Computed values

PBE0 run on monoclinic HfO₂, Ca(Hf)–Zr(Hf) pair finished: E_bind for Ca(Hf)²⁻ + Zr(Hf)⁰ -> (Ca(Hf)–Zr(Hf))²⁻ (positive means attraction) = 0.05 eV